DFT (r2SCAN) predicts that Mo2LaRbO8 (space group P4/nnc) has a volume of 16.4 Å³/atom. DFT (PBEsol) predicts that strontiofluorite (SrF2) ((001)-plane biaxial strain: -2.4%, cell clamped out of plane) has an energy relative to the unstrained cell of 11.93 meV/atom and a mean in-plane stress, positive in tension of -4.643 GPa. DFT (r2SCAN) gives LiTbCu2P2 (space group P-3m1) a volume of 15.0 Å³/atom. PBE+D3(BJ) predicts that a 2D form of SnZrS4 (space group P2/m) (layer count 3) has a cleavage energy of 0.37 J/m2. r2SCAN+U predicts that Pb2Mn2O5 (space group Pnma) has a density of 8.32 g/cm³ and an energy above competing phases of 50 meV/atom. hybrid DFT (HSE06) predicts that rock-salt CaSe (space group Fm-3m) (+1.5% uniaxial strain along [001]) has a calculated smallest direct gap of 4.075 eV. In the lab, unstrained CaSe (NaCl type, Fm-3m) shows a smallest direct gap of 4.9 eV (single crystal, 2 K, direct gap at X point). DFT (PBEsol) predicts that substitutional Cu on the Pb site (Cu_Pb) (site 2 of 2) in ordered PbZr0.5Ti0.5O3 (space group P4mm) (1 out of 6) has a net spin moment of the cell of 1 μB and a largest spin moment on one atom of 0.539 μB. diffusion Monte Carlo on cohesion (with LDA's fixed nodes, against r2SCAN+rVV10) predicts that CH3I (space group Pnma) has a correction by diffusion Monte Carlo to the cohesive energy of 0.01 eV per atom. DFT (r2SCAN) gives SrSn2P2 (space group P63/mmc) a net magnetic moment of 0.00 μB/atom. DFT (PBEsol) gives TaTiC2 (space group P4/mmm) an elastic constant C13 of 111.2 GPa, an elastic constant C33 of 718.6 GPa, an elastic constant C44 of 196.1 GPa, a Poisson's ratio (Hill average) of 0.203, a longitudinal speed of sound in a polycrystal of 7.829 km/s and a transverse speed of sound in a polycrystal of 4.780 km/s. DFT (r2SCAN) gives CuSrGe (space group P63/mmc) a least plasma energy over polarisations of 1.06 eV, a share of sunlight that a flat surface absorbs of 41 %, a plasmonic quality −ε1/ε2 at 555 nm of 0.41, a reflectance at 555 nm of 65 % and a contrast of the reflectance between polarisations at 555 nm of 37 points. PET-OMat-S (machine-learned potential) gives HfN (space group P63/mmc) a lowest optical phonon at the zone centre (negative if imaginary) of 120.7 cm⁻¹. DFT (PBEsol) gives B2 AlCo ((001) biaxial strain, ε = +1.6%) a density of states within about 0.2 eV of the Fermi level of 0.458 states/eV per atom, a mean Fermi velocity of 3.078 10⁵ m/s, a Drude plasma energy (mean over directions) of 3.999 eV, a Drude plasma energy (in the basal plane) of 4.068 eV, a Drude plasma energy (along c) of 3.856 eV and a resistivity times mean free path, ρλ (mean over directions) of 16.53 10⁻¹⁶ Ω m². DFT (r2SCAN) gives ZrZn2Al (space group P4/mmm) a resistivity at 300 K of a square wire 8 nm wide in r2SCAN of 29.3 μΩ cm. VASP (PBEsol) predicts that MoTe2 with a MoSe2 content of 15% and niobium doping of 10^19.4 cm⁻³, for a growth temperature of 675 °C and an anion share of 0.1 has a log10 of the holes per cm³ of 19.19 and a supersaturation of -0.606 eV. HSE06@PBE gives GaAs ((111)-plane biaxial strain: +3%, cell clamped out of plane) (remark: doubtful: the step to a band edge, which was taken from another method's bands, may not hold here) a calculated band gap of 0.00 eV. When unstrained GaAs (sphalerite, F-43m) is measured, the band gap is 1.43 eV (at Γ).